First-principles data

[r²SCAN+rVV10] MgTe8 (P1, #1): volume of the conventional unit cell (Z = 2) = 599.6 Å³
[SevenNet-l3i5 (machine-learned potential)] HfTiW4 (F-43m): cell volume = 432.4 Å³, number of formula units Z = 4
[HSE12s] CrNb5 (Cmmm, #65): unit cell volume (Z = 2) = 202.3 Å³, volume per atom = 16.86 Å³
[rMS-RPBEl] AlSe (Immm, #71): conventional cell volume (Z = 2) = 80.89 Å³
[r²SCAN+U] Ba7LaCu4CO32As7 (Pm, #6): volume of the conventional unit cell = 867.4 Å³, number of formula units Z = 1
[r2SCAN] Ba3P6O6N8 (P-3, #147): cell volume V = 302.0 Å³, number of atoms in the cell = 23
[PET-OMat-S (machine-learned potential)] zinc-blende CdTe (F-43m): unit-cell volume (8 atoms) = 291.1 Å³
[r2SCAN] GaIr2Ti (Fm-3m, #225): cell volume = 230.4 Å³, number of atoms in the cell = 16, volume per atom = 14.40 Å³
[BEEF-vdW] AlCuIrNb (F-43m, #216): unit cell volume (16 atoms) = 239.4 Å³
[PET-MAD-S 1.6 (machine-learned potential)] Nb2TaCN2 (P3m1): unit cell volume (6 atoms) = 66.67 Å³
[PET-MAD-S 1.6+D3(BJ) (machine-learned potential)] NbLaBa2O6 (C2/m, #12): unit-cell volume (20 atoms) = 320.1 Å³
[r2SCAN] Li3SbO4 (I4/mmm, #139): unit cell volume (16 atoms) = 145.8 Å³
[B3LYP] Sn15SiO32 (Fmmm, #69): unit cell volume (192 atoms) = 2314 Å³, volume per atom = 12.05 Å³
[SOGGA] Zn2TeSe (P-4m2, #115): cell volume V (4 atoms) = 99.25 Å³, volume per atom = 24.81 Å³
[BEEF-vdW] RuCu4Al2 (I4mm): volume of the unit cell (14 atoms) = 189.0 Å³
[r2SCAN] RuSi2 (Fm-3m, #225): conventional cell volume = 179.0 Å³, number of formula units Z = 4
[r2SCAN] antifluorite Mg2Ge (Fm-3m): unit-cell volume (12 atoms) = 258.1 Å³
[HSE06] Li2SrGeS2Se2 (C2, #5): cell volume = 362.4 Å³, number of atoms in the cell = 16
[r2SCAN] In2O3 (P-421c, #114): conventional cell volume = 306.6 Å³, number of atoms in the cell = 20
[LDA] Al2CO (P-4m2, #115): volume of the conventional unit cell = 43.61 Å³, number of formula units Z = 1, volume per atom = 10.90 Å³
[r²SCAN+D3(BJ)] AgNCO (P21/m, #11): cell volume V (8 atoms) = 113.5 Å³, volume per atom = 14.19 Å³
[PET-OMAD-S (machine-learned potential)] Nb2CN (Amm2, #38): volume of the conventional unit cell (Z = 6) = 259.6 Å³
[PBEsol] Al2Ti2CN (Imm2, #44): volume of the unit cell (12 atoms) = 144.3 Å³
[r2SCAN] NiGe (Pm-3m, #221): unit cell volume (2 atoms) = 25.36 Å³, volume per atom = 12.68 Å³